caesium beryllium phosphate (Pnma) by DFT (r2SCAN) => G 45.1 GPa, Young's modulus (Y) 112 GPa, Poisson ratio 0.25, density ρ 3.96 g/cm³, bulk modulus B 62.9 GPa, AU 1.3
Ca2 Cu1 Ga4 Pd3 (P-4m2) by DFT (r2SCAN) => G 16.9 GPa, Young's modulus (Y) 47.7 GPa, Poisson ratio 0.41, density ρ 6.62 g/cm³, bulk modulus B 88.8 GPa, AU 1.4
Au1 Cu1 V2 (P4mm) by DFT (r2SCAN) => G 65.2 GPa, Young's modulus (Y) 170 GPa, Poisson ratio 0.30, density ρ 10.5 g/cm³, bulk modulus B 144 GPa, AU 0.77
MgSO4 (Pnma) by DFT (r2SCAN) => G 50 GPa, Young's modulus (Y) 122 GPa
Ba1 Be2 N2 (I4/mcm) by DFT (r2SCAN) => G 64 GPa, Young's modulus (Y) 159 GPa
Cr7 Se8 (C2/m) by DFT (r2SCAN) => G 31.7 GPa, Young's modulus (Y) 83.6 GPa, Poisson ratio 0.32, density ρ 5.61 g/cm³, bulk modulus B 77.7 GPa, AU 0.10 [observed: density 5.91 g/cm³ (monoclinic, X-ray density, X-ray diffraction)]
Ca3In4Ge2 (P-62m) by DFT (r2SCAN) => G 22.0 GPa, Young's modulus (Y) 57.3 GPa, Poisson ratio 0.30, density ρ 5.29 g/cm³, bulk modulus B 47.9 GPa, AU 0.14
antiperovskite Mn3InN (Pm-3m) by DFT (r2SCAN) => G 63 GPa, Young's modulus (Y) 156 GPa
Al24 Er4 Pt9 (P-1) by DFT (r2SCAN) => G 86.9 GPa, Young's modulus (Y) 215 GPa, Poisson ratio 0.24, density ρ 8.21 g/cm³, bulk modulus B 136 GPa, AU 0.05
Cr1 Mo2 Se2 Te4 (R3m) by r2SCAN+rVV10 => G 27.2 GPa, Young's modulus (Y) 67.6 GPa, Poisson ratio 0.24, density ρ 7.12 g/cm³, bulk modulus B 38.3 GPa, AU 2.0
Ga2 Mn1 O8 Sb1 (Cmmm) by r2SCAN+U => G 102 GPa, Young's modulus (Y) 264 GPa, Poisson ratio 0.29, density ρ 5.99 g/cm³, bulk modulus B 205 GPa, AU 1.5
TiAl2Ge (Pmma) by DFT (r2SCAN) => G 57 GPa, Young's modulus (Y) 146 GPa
K4CdO3 (Cc) by DFT (r2SCAN) => G 9 GPa, Young's modulus (Y) 25 GPa
SrInSn (P63/mmc) by DFT (r2SCAN) => G 24.6 GPa, Young's modulus (Y) 60.6 GPa, Poisson ratio 0.23, density ρ 5.63 g/cm³, bulk modulus B 35.7 GPa, AU 0.46
Fe3 Ga2 (I4/mmm) by DFT (r2SCAN) => G 40 GPa, Young's modulus (Y) 110 GPa
Mo1 Nb4 Ta3 (P4/mmm) by DFT (r2SCAN) => G 47.9 GPa, Young's modulus (Y) 133 GPa, Poisson ratio 0.39, density ρ 11.9 g/cm³, bulk modulus B 195 GPa, AU 0.37